crystal, symmetry, theory, orientation-averaged electron mobility at 300 K [cm² V⁻¹ s⁻¹], "μe,ab (300 K) [cm² V⁻¹ s⁻¹]", electron mobility parallel to c at 300 K [cm² V⁻¹ s⁻¹], "μh (300 K, directional average) [cm² V⁻¹ s⁻¹]", basal-plane hole mobility at 300 K [cm² V⁻¹ s⁻¹], μh along c at 300 K [cm² V⁻¹ s⁻¹]
LiBaAs, "P6̄m2, No. 187", PBEsol on HSE06 bands + spin-orbit coupling, 176.1, 118.6, 291.2, 72.92, 33.62, 151.5